DFT results

CuRuO4 in Pnc2 / r2SCAN, for the best-conducting or the mean polarisation (remark: above a zero of ε1 at 0.22 eV that is too damped to count) / lowest plasmon energy (best-conducting or mean polarization) 10.50 eV
La4GeSe3 in Pm-3m / r2SCAN+rVV10, for the best-conducting or the mean polarisation (remark: above a zero of ε1 at 1.39 eV that is too damped to count) / lowest plasmon energy (best-conducting or mean polarization) 11.94 eV
Bi4Pt3Te2 in P31m / r2SCAN, for the best-conducting or the mean polarisation (remark: above a zero of ε1 at 9.59 eV that is too damped to count) / lowest plasmon energy (best-conducting or mean polarization) 17.76 eV
Zr2MgN3 in Cmmm / r2SCAN, for the best-conducting or the mean polarisation / lowest plasmon energy (best-conducting or mean polarization) 2.11 eV